Computed values

BiInSe$_{3}$ (space group Pnma)
functional: r2SCAN+rVV10
EFG tensor eigenvalue V$_{zz}$ for Bi: -22.4 ×10²¹ V/m²
Bi-site field-gradient asymmetry parameter: 0.42
absolute value of eQV_zz/h at the bismuth nucleus: 228 MHz
highest-frequency Bi NQR line: 37.5 MHz
EFG tensor eigenvalue V$_{zz}$ for In: -7.07 ×10²¹ V/m²
In-site field-gradient asymmetry parameter: 0.66

GdPdIn (space group P$\bar{6}$2m)
functional: r2SCAN
EFG tensor eigenvalue V$_{zz}$ for Gd: 3.12 ×10²¹ V/m²
Gd-site field-gradient asymmetry parameter: 0.65
absolute value of eQV_zz/h at the gadolinium nucleus: 95.9 MHz
highest-frequency Gd NQR line: 51.2 MHz
EFG tensor eigenvalue V$_{zz}$ for In: -3.68 ×10²¹ V/m²
In-site field-gradient asymmetry parameter: 0.27

Rb$_{3}$Y$_{3}$NpO$_{8}$ (space group R$\bar{3}$m)
functional: r2SCAN+U
EFG tensor eigenvalue V$_{zz}$ for Rb: -10.3 ×10²¹ V/m²
Rb-site field-gradient asymmetry parameter: 0.53
absolute value of eQV_zz/h at the rubidium nucleus: 33.2 MHz
highest-frequency Rb NQR line: 17.4 MHz
EFG tensor eigenvalue V$_{zz}$ for Y: 9.92 ×10²¹ V/m²
Y-site field-gradient asymmetry parameter: 0.05

Y$_{4}$FeSn (space group P$\bar{1}$)
functional: r2SCAN
EFG tensor eigenvalue V$_{zz}$ for Fe: 1.20 ×10²¹ V/m²
Fe-site field-gradient asymmetry parameter: 0.17
EFG tensor eigenvalue V$_{zz}$ for Sn: 17.4 ×10²¹ V/m²
Sn-site field-gradient asymmetry parameter: 0.23

VSiTe (space group P4/nmm)
functional: r2SCAN+rVV10
EFG tensor eigenvalue V$_{zz}$ for V: -2.68 ×10²¹ V/m²
V-site field-gradient asymmetry parameter: 0.02
absolute value of eQV_zz/h at the vanadium nucleus: 3.37 MHz
highest-frequency V NQR line: 0.722 MHz
EFG tensor eigenvalue V$_{zz}$ for Si: -3.44 ×10²¹ V/m²
Si-site field-gradient asymmetry parameter: 0.05

CuPdSnS4 (space group Imma)
functional: r2SCAN
EFG tensor eigenvalue V$_{zz}$ for Cu: 1.32 ×10²¹ V/m²
Cu-site field-gradient asymmetry parameter: 0.40
absolute value of eQV_zz/h at the copper nucleus: 7.00 MHz
highest-frequency Cu NQR line: 3.59 MHz
EFG tensor eigenvalue V$_{zz}$ for Sn: -5.54 ×10²¹ V/m²
Sn-site field-gradient asymmetry parameter: 0.06

Nb$_{3}$Co$_{8}$Al (space group P3m1)
functional: r2SCAN
EFG tensor eigenvalue V$_{zz}$ for Al: 0.05 ×10²¹ V/m²
Al-site field-gradient asymmetry parameter: 0.00
absolute value of eQV_zz/h at the aluminum nucleus: 0.174 MHz
highest-frequency Al NQR line: 0.052 MHz

CsNiH3 (space group P63/mmc)
functional: r2SCAN
EFG tensor eigenvalue V$_{zz}$ for Cs: 9.13 ×10²¹ V/m²
Cs-site field-gradient asymmetry parameter: 0.00
absolute value of eQV_zz/h at the cesium nucleus: 0.757 MHz
highest-frequency Cs NQR line: 0.162 MHz
EFG tensor eigenvalue V$_{zz}$ for Ni: -2.49 ×10²¹ V/m²
Ni-site field-gradient asymmetry parameter: 0.00